formula, space group, functional, unit-cell volume (16 atoms) [Å³]
CuCo2GaO4, "C2/m, #12", DFT-LDA, 155.3